Simulation summary

crystal, space group, method, result
TiTaWAl, Pmmm, r2SCAN+SOC, unit-cell volume 65.09 Å³; number of atoms in the cell 4
CeMnSn, #12, r2SCAN, unit-cell volume (12 atoms) 255.4 Å³
Hf4Ti2C, R-3m, r2SCAN, "unit cell volume (hexagonal axes, Z = 3) 385.6 Å³"
CaY2Rh3, P4/mmm, r2SCAN, unit cell volume 119.4 Å³; number of formula units Z 1